Formula & Space group & Method & Remark & Result \\
\hline
ZrTi2Fe3 & P63/mmc & r²SCAN & - & total spin moment per formula unit 4.04 μB \\
Bi$_2$CuO$_4$ (bismuth cuprate) & I4/mmm, No. 139 & r²SCAN+U & - & magnetic moment 0.00 μB/formula unit \\
LiSr$_2$Pt$_3$ & R-3m, No. 166 & rev-vdW-DF2 & - & magnetic moment per formula unit 0.00 μB \\
CuSbTe$_2$ (copper antimony ditelluride) & P6$_3$mc, No. 186 & r²SCAN+rVV10 & - & magnetic moment 0.00 μB/formula unit \\
CeIr$_3$Si$_2$ & P6/mmm, No. 191 & r²SCAN & - & net moment per formula unit 0.00 μB \\
CeRh3 & Pm-3m & revPBE+D3 & - & magnetic moment 0.00 μB/formula unit \\
scheelite strontium tungsten oxide & - & r²SCAN & - & magnetic moment 0.00 μB/formula unit \\
FeOF (iron(III) oxyfluoride) & P2$_1$/c, No. 14 & HSE06 & - & net magnetic moment 0.00 μB/formula unit \\
Ti$_5$Cu$_3$ & P4/mmm, No. 123 & r²SCAN+rVV10 & the magnetic order is undecided & total magnetic moment 0.00 μB per formula unit \\
LiNiO$_2$ (lithium nickel dioxide) & I4$_1$/a, No. 88 & HSE06 & - & net magnetic moment per f.u. 0.00 μB \\
ZrTiAl & P6$_3$/mmc, No. 194 & r²SCAN+rVV10 & - & magnetic moment per formula unit 0.00 μB \\
Ba$_2$NpMoO$_6$ & I4/m, No. 87 & r²SCAN+U & - & net moment per formula unit 0.00 μB \\
CoTa & Pm-3m, No. 221 & HSE06 & not the ground state & magnetic moment 1.93 μB/formula unit \\
TlHg$_2$GaTe$_4$ & I-42m, No. 121 & r²SCAN+rVV10 & - & total spin moment per formula unit 0.00 μB \\
FeAu2Ni & P4/mmm & PBE & not the ground state & magnetic moment 3.77 μB per formula unit \\
Al$_2$O$_3$ (aluminum(III) oxide) & Imma, No. 74 & HSE06 & - & net magnetic moment 0.00 μB per formula unit \\